Simulation summary

GGA-PBE predicts that PtNiGeSi (Pm) has a unit cell volume (8 atoms) of 116.4 Å³. PBE+D3(BJ) predicts that LaLuO₃ (lanthanum lutetium oxide) (P3m1) has a unit cell volume (Z = 1) of 73.12 Å³ and a volume per atom of 14.62 Å³. r²SCAN-L predicts that TaNbCN (R3m) has a unit cell volume (hexagonal axes) of 133.4 Å³ and a number of atoms in the cell of 12. PET-OMat-S (machine-learned potential) predicts that CoGaGe (Pnma) has a unit cell volume (Z = 4) of 178.9 Å³.